{"compound": "PbSi5C3Ge3", "space_group": "P3m1", "method": "PET-MAD-S 1.6 (machine-learned potential)", "cell volume V [Å³]": 186.3, "number of formula units Z": 1, "volume per atom [Å³]": 15.52}
{"compound": "SnHf11N16", "space_group": "P-4", "method": "r2SCANh", "cell volume V (Z = 1) [Å³]": 304.1, "volume per atom [Å³]": 10.86}
{"compound": "Ga3InTe4I4", "space_group": "P1", "method": "r2SCAN+D3(BJ)", "cell volume V [Å³]": 440.1, "number of formula units Z": 1}
{"compound": "purple plague (Al2Au)", "method": "optB88-vdW", "cell volume V [Å³]": 228.8, "number of formula units Z": 4}
{"compound": "CaF2", "space_group": "Pmc2_1", "method": "r2SCAN meta-GGA", "cell volume V [Å³]": 85.04, "number of formula units Z": 2}
{"compound": "AlGd3K3As4", "space_group": "P6_3mc", "method": "PBE+U", "cell volume V [Å³]": 633.2, "number of formula units Z": 2, "volume per atom [Å³]": 28.78}
{"compound": "B2 RuTa", "method": "rSCAN", "cell volume V (Z = 1) [Å³]": 31.44, "volume per atom [Å³]": 15.72}
{"compound": "Os3Cr", "space_group": "Pmmn", "method": "GGA-PBEsol", "cell volume V (8 atoms) [Å³]": 106.4}
{"compound": "C15H13Br2CoN5S", "space_group": "P-1", "method": "r2SCAN+rVV10", "cell volume V (Z = 2) [Å³]": 908.7, "volume per atom [Å³]": 12.28}
{"compound": "ordered Ga0.5Al0.5BN2", "space_group": "P3m1", "method": "MACE-MPA-0 (machine-learned potential)", "cell volume V (8 atoms) [Å³]": 67.88}
{"compound": "B1 LiCl", "method": "PBE+D4", "cell volume V [Å³]": 132.9, "number of formula units Z": 4}
{"compound": "Pd7Au3", "space_group": "C2/m", "method": "GGA-PBEsol", "cell volume V (20 atoms) [Å³]": 304.8}
{"compound": "Ni2SiP", "space_group": "P2_1/m", "method": "r2SCAN meta-GGA", "cell volume V [Å³]": 97.20, "number of formula units Z": 2}
{"compound": "ordered Cs1.5K0.5S", "space_group": "P-4m2", "method": "vdW-DF", "cell volume V [Å³]": 258.2, "number of atoms in the cell": 6, "volume per atom [Å³]": 43.03}
{"compound": "V2Nb2SrO11", "space_group": "R-3m", "method": "r2SCAN meta-GGA", "cell volume V (hexagonal axes, 48 atoms) [Å³]": 719.5, "volume per atom [Å³]": 14.99}
{"compound": "wurtzite InSb", "space_group": "P6_3mc", "method": "SevenNet-0 (machine-learned potential)", "cell volume V [Å³]": 146.2, "number of atoms in the cell": 4}
{"compound": "Y6Co3Ni", "space_group": "Cm", "method": "r2SCAN meta-GGA", "cell volume V (Z = 2) [Å³]": 460.2, "volume per atom [Å³]": 23.01}
{"compound": "KIn4", "space_group": "I4/mmm", "method": "r2SCAN+rVV10", "cell volume V (10 atoms) [Å³]": 292.6}
{"compound": "Lu2AsTe", "space_group": "R-3m", "method": "OFR2", "cell volume V (hexagonal axes, 12 atoms) [Å³]": 293.0, "volume per atom [Å³]": 24.42}
{"compound": "CaIn3", "space_group": "Pm-3m", "method": "MACE-MPA-0 (machine-learned potential)", "cell volume V [Å³]": 105.8, "number of atoms in the cell": 4}
{"compound": "ordered Cs0.25Rb0.75Cl", "space_group": "Im-3m", "method": "r2SCAN+rVV10", "cell volume V [Å³]": 491.4, "number of atoms in the cell": 16}
{"compound": "ordered Mg0.25Cd0.75S0.5Se0.5", "space_group": "R3m", "method": "r2SCAN meta-GGA", "cell volume V (hexagonal axes, 24 atoms) [Å³]": 504.0}
{"compound": "TlAl3Ni6Y2", "space_group": "C2/m", "method": "r2SCAN meta-GGA", "cell volume V [Å³]": 370.4, "number of formula units Z": 2}
{"compound": "CaRb2Cl4", "space_group": "I4/mmm", "method": "GGA-PBEsol", "cell volume V (14 atoms) [Å³]": 455.9}